Formula  Symmetry  Theory  Result
tetragonal ZrAs2Se  P4mm  r²SCAN+rVV10  E_hull 127 meV per atom; E_coh per atom 4.55 eV atom⁻¹; DOS at the Fermi level 0.16 per eV per atom; band-structure Sommerfeld coefficient γ_band 1.52 mJ/(mol K²); density ρ 5.85 g cm⁻³
B11 TiAg  -  DFT (r2SCAN)  E_hull 24 meV per atom; E_coh per atom 3.81 eV atom⁻¹; DOS at the Fermi level 0.56 per eV per atom; band-structure Sommerfeld coefficient γ_band 2.64 mJ/(mol K²); density ρ 7.66 g cm⁻³
cubic TaMn4Pt  F-43m  DFT (r2SCAN)  E_hull 220 meV per atom; E_coh per atom 4.57 eV atom⁻¹; DOS at the Fermi level 0.84 per eV per atom; band-structure Sommerfeld coefficient γ_band 11.94 mJ/(mol K²); density ρ 12.04 g cm⁻³; formation energy with SOC -0.144 eV atom⁻¹
orthorhombic LaCoAg  Pmma  DFT (r2SCAN)  E_hull 82 meV per atom; E_coh per atom 3.94 eV atom⁻¹; DOS at the Fermi level 0.55 per eV per atom; band-structure Sommerfeld coefficient γ_band 3.84 mJ/(mol K²); density ρ 7.42 g cm⁻³
tetragonal La2IrAu3Ge4  P4mm  DFT (r2SCAN)  E_hull 0.0 meV per atom; E_coh per atom 4.81 eV atom⁻¹; DOS at the Fermi level 0.33 per eV per atom; band-structure Sommerfeld coefficient γ_band 7.8 mJ/(mol K²); density ρ 10.99 g cm⁻³; formation energy with SOC -0.747 eV atom⁻¹
Sc4FeGa3  P4/mmm  DFT (r2SCAN)  E_hull 77 meV per atom; E_coh per atom 4.16 eV atom⁻¹; DOS at the Fermi level 0.56 per eV per atom; band-structure Sommerfeld coefficient γ_band 10.48 mJ/(mol K²); density ρ 5.10 g cm⁻³
tetragonal LaRhAu2  I4/mmm  DFT (r2SCAN)  E_hull 87 meV per atom; E_coh per atom 4.67 eV atom⁻¹; DOS at the Fermi level 0.20 per eV per atom; band-structure Sommerfeld coefficient γ_band 1.88 mJ/(mol K²); density ρ 13.33 g cm⁻³; formation energy with SOC -0.623 eV atom⁻¹
tetragonal V4Rh5Zn  P4/mmm  DFT (r2SCAN)  E_hull 36 meV per atom; E_coh per atom 5.17 eV atom⁻¹; DOS at the Fermi level 0.70 per eV per atom; band-structure Sommerfeld coefficient γ_band 16.4 mJ/(mol K²); density ρ 9.60 g cm⁻³
orthorhombic Sc2Ge5  Pmmn  DFT (r2SCAN)  E_hull 45 meV per atom; E_coh per atom 4.39 eV atom⁻¹; DOS at the Fermi level 0.36 per eV per atom; band-structure Sommerfeld coefficient γ_band 6.02 mJ/(mol K²); density ρ 5.84 g cm⁻³
tetragonal Sr5GaSi2  I4/mcm  DFT (r2SCAN)  E_hull 25 meV per atom; E_coh per atom 3.09 eV atom⁻¹; DOS at the Fermi level 0.43 per eV per atom; band-structure Sommerfeld coefficient γ_band 8.16 mJ/(mol K²); density ρ 3.48 g cm⁻³
tetragonal Fe5CoSi2  P-4m2  DFT (r2SCAN)  E_hull 11 meV per atom; E_coh per atom 4.93 eV atom⁻¹; DOS at the Fermi level 0.57 per eV per atom; band-structure Sommerfeld coefficient γ_band 10.80 mJ/(mol K²); density ρ 7.44 g cm⁻³
hexagonal MnFeGa  P63/mmc  DFT (r2SCAN)  E_hull 27 meV per atom; E_coh per atom 3.72 eV atom⁻¹; DOS at the Fermi level 0.45 per eV per atom; band-structure Sommerfeld coefficient γ_band 3.21 mJ/(mol K²); density ρ 7.57 g cm⁻³
tetragonal Mg2AgBi  P4/mmm  DFT (r2SCAN)  E_hull 150 meV per atom; E_coh per atom 2.25 eV atom⁻¹; DOS at the Fermi level 0.27 per eV per atom; band-structure Sommerfeld coefficient γ_band 2.52 mJ/(mol K²); density ρ 6.87 g cm⁻³; formation energy with SOC -0.090 eV atom⁻¹
Sr3CrV2O9  P-3m1  r²SCAN+U  E_hull 40 meV per atom; DOS at the Fermi level 0.19 per eV per atom; band-structure Sommerfeld coefficient γ_band 6.6 mJ/(mol K²); density ρ 5.48 g cm⁻³
tetragonal Sr2ScPt3As4  P-4m2  DFT (r2SCAN)  E_hull 104 meV per atom; E_coh per atom 4.65 eV atom⁻¹; DOS at the Fermi level 0.29 per eV per atom; band-structure Sommerfeld coefficient γ_band 6.7 mJ/(mol K²); density ρ 8.83 g cm⁻³; formation energy with SOC -1.023 eV atom⁻¹
orthorhombic MgHf5Co6  Immm  DFT (r2SCAN)  E_hull 3 meV per atom; E_coh per atom 5.50 eV atom⁻¹; DOS at the Fermi level 0.32 per eV per atom; band-structure Sommerfeld coefficient γ_band 9.0 mJ/(mol K²); density ρ 11.35 g cm⁻³; formation energy with SOC -0.355 eV atom⁻¹
orthorhombic Zr3NbN3  Cmcm  DFT (r2SCAN)  E_hull 78 meV per atom; E_coh per atom 7.01 eV atom⁻¹; DOS at the Fermi level 0.48 per eV per atom; band-structure Sommerfeld coefficient γ_band 7.98 mJ/(mol K²); density ρ 7.30 g cm⁻³
monoclinic Hf3Rh2Pd2  C2/m  DFT (r2SCAN)  E_hull 93 meV per atom; E_coh per atom 6.25 eV atom⁻¹; DOS at the Fermi level 0.49 per eV per atom; band-structure Sommerfeld coefficient γ_band 7.98 mJ/(mol K²); density ρ 13.21 g cm⁻³; formation energy with SOC -0.805 eV atom⁻¹
Mo2AlGe3  P1  DFT (r2SCAN)  E_hull 16 meV per atom; E_coh per atom 4.60 eV atom⁻¹; DOS at the Fermi level 0.31 per eV per atom; band-structure Sommerfeld coefficient γ_band 4.32 mJ/(mol K²); density ρ 8.09 g cm⁻³
tetragonal Sr2Pd4ZnGa3  P-4m2  DFT (r2SCAN)  E_hull 8 meV per atom; E_coh per atom 3.72 eV atom⁻¹; DOS at the Fermi level 0.45 per eV per atom; band-structure Sommerfeld coefficient γ_band 10.5 mJ/(mol K²); density ρ 7.32 g cm⁻³
rhombohedral Rb2Mg3ScF12  R-3m  DFT (r2SCAN)  E_hull 59 meV per atom; E_coh per atom 4.68 eV atom⁻¹; DOS at the Fermi level 0.47 per eV per atom; band-structure Sommerfeld coefficient γ_band 20.0 mJ/(mol K²); density ρ 3.07 g cm⁻³
monoclinic Fe3Ni6Ir  P21/m  DFT (r2SCAN)  E_hull 73 meV per atom; E_coh per atom 4.97 eV atom⁻¹; DOS at the Fermi level 0.68 per eV per atom; band-structure Sommerfeld coefficient γ_band 16.1 mJ/(mol K²); density ρ 10.36 g cm⁻³; formation energy with SOC -0.072 eV atom⁻¹
tetragonal MgNi5Zn4  P4/mmm  DFT (r2SCAN)  E_hull 24 meV per atom; E_coh per atom 3.30 eV atom⁻¹; DOS at the Fermi level 0.30 per eV per atom; band-structure Sommerfeld coefficient γ_band 7.0 mJ/(mol K²); density ρ 8.04 g cm⁻³
tetragonal Sr2InGa  P4/mmm  DFT (r2SCAN)  E_hull 78 meV per atom; E_coh per atom 2.66 eV atom⁻¹; DOS at the Fermi level 0.22 per eV per atom; band-structure Sommerfeld coefficient γ_band 2.04 mJ/(mol K²); density ρ 4.70 g cm⁻³